DFT results

Formula  Space group  Functional  Result
β-LiAg  Pm-3m  DFT-r2SCAN  unit cell volume (Z = 1) 30.67 Å³
Y2Ti5N8  P-1  DFT-r2SCAN  unit cell volume (Z = 1) 172.1 Å³
KRhF6  R-3  DFT-r2SCAN  unit cell volume (hexagonal axes) 338.9 Å³; number of formula units Z 3
WHfO4  Cmmm  DFT-PBEsol  unit cell volume 142.2 Å³; number of atoms in the cell 12; volume per atom 11.85 Å³